Within r2SCAN+U, Mn₃AsO₈ [P6₃mc, No. 186] is found to have a unit cell volume of 248.4 Å³, a number of atoms in the cell of 24 and a volume per atom of 10.35 Å³. LiScPtCd [F4̄3m, No. 216] was studied in r2SCAN, where its unit cell volume (Z = 4) equals 277.1 Å³. Within r2SCAN, Pd₂AgSn [P4/mmm, No. 123] is found to have a unit cell volume of 68.02 Å³, a number of atoms in the cell of 4 and a volume per atom of 17.01 Å³. Within r2SCAN, CePdBi₂ [P4/nmm, No. 129] is found to have a unit cell volume (8 atoms) of 213.8 Å³. Within PBEsol, Ti₆MoW₃Al₂ [I4mm, No. 107] is found to have a unit cell volume (24 atoms) of 376.7 Å³. Within PBE, CsCl-type RuTi is found to have a unit cell volume (2 atoms) of 29.21 Å³ and a volume per atom of 14.60 Å³. Within PBE, BaMgAsH [P31m, No. 157] is found to have a unit cell volume (Z = 3) of 269.2 Å³ and a volume per atom of 22.43 Å³. C₂H₃NCl₄ [P2₁/m, No. 11] was studied in r2SCAN+D4, where its unit cell volume equals 355.8 Å³ and its number of atoms in the cell equals 20. Within PBE+D3, rhombohedral LaAlO₃ is found to have a unit cell volume (hexagonal axes, 30 atoms) of 330.2 Å³ and a volume per atom of 11.01 Å³. Within r2SCAN, Sr₂Au₆Sn₃ [P6̄2m, No. 189] is found to have a unit cell volume (Z = 1) of 272.6 Å³. Ni₃IrAs₃Se₅ [P1, No. 1] was studied in r2SCAN, where its unit cell volume (Z = 1) equals 210.1 Å³ and its volume per atom equals 17.51 Å³. Within r2SCAN, CaTiPd₆ [P4/mmm, No. 123] is found to have a unit cell volume of 127.4 Å³ and a number of formula units Z of 1. Within BEEF-vdW, ScCo2 [Fd-3m] is found to have a unit cell volume (24 atoms) of 334.3 Å³. Within HSE06, CoNiCu₄ [P2/m, No. 10] (remark: doubtful) is found to have a unit cell volume (6 atoms) of 72.19 Å³ and a volume per atom of 12.03 Å³. Within r2SCAN, MnNi₅P [P4/mmm, No. 123] is found to have a unit cell volume of 79.52 Å³ and a number of atoms in the cell of 7. Within r2SCAN, Zr₃TiTa₄Si₄ [Amm2, No. 38] is found to have a unit cell volume (24 atoms) of 426.7 Å³ and a volume per atom of 17.78 Å³. cubic double perovskite Ba₂ScTaO₆ was studied in HSE06, where its unit cell volume (Z = 4) equals 556.9 Å³. KNaO [F-43m] was studied in r2SCAN, where its unit cell volume (Z = 4) equals 217.1 Å³. Within TPSS, KPb₂ [Fd3̄m, No. 227] is found to have a unit cell volume of 868.6 Å³ and a number of atoms in the cell of 24. Ga2NP [P3m1] was studied in PET-MAD-S 1.6 (machine-learned potential), where its unit cell volume equals 124.2 Å³ and its number of formula units Z equals 2. ordered Ga₀.₂Sc₀.₈N [I4̄, No. 82] was studied in HSE06, where its unit cell volume (20 atoms) equals 275.3 Å³. Hg₃As₄O₁₂ [P3̄1m, No. 162] was studied in r2SCAN+rVV10, where its unit cell volume equals 258.0 Å³ and its number of atoms in the cell equals 19. Within LDA, Cd2SeTe [Pmmn] is found to have a unit cell volume of 193.8 Å³, a number of atoms in the cell of 8 and a volume per atom of 24.22 Å³. Within r2SCAN, TlCuO [I4̄m2, No. 119] is found to have a unit cell volume of 455.8 Å³ and a number of atoms in the cell of 24. Within r2SCAN+rVV10, Pt₃Cu [I4/mmm, No. 139] is found to have a unit cell volume of 114.3 Å³ and a number of formula units Z of 2. CsBiSnSe3 [P3m1] was studied in r2SCAN+rVV10, where its unit cell volume equals 188.8 Å³, its number of formula units Z equals 1 and its volume per atom equals 31.47 Å³. Zn₅OTe₄ [I4̄, No. 82] was studied in HSE06, where its unit cell volume equals 489.1 Å³ and its number of formula units Z equals 2. Within r2SCAN+D4+SOC, Au₂GaAlSe₄ [I4̄2m, No. 121] is found to have a unit cell volume of 384.7 Å³, a number of formula units Z of 2 and a volume per atom of 24.05 Å³. Within PBEsol, NbP [I4₁md, No. 109] is found to have a unit cell volume (8 atoms) of 124.2 Å³. Sc₂IrIn [P4/mmm, No. 123] was studied in r2SCAN, where its unit cell volume (Z = 1) equals 78.24 Å³. Within MACE-MPA-0+D3(BJ) (machine-learned potential), Zn2In4Se7S [Pm] is found to have a unit cell volume (14 atoms) of 366.5 Å³ and a volume per atom of 26.18 Å³. ZrGeSi₂O₈ [P3, No. 143] was studied in PET-OMAD-S (machine-learned potential), where its unit cell volume equals 225.5 Å³ and its number of atoms in the cell equals 12.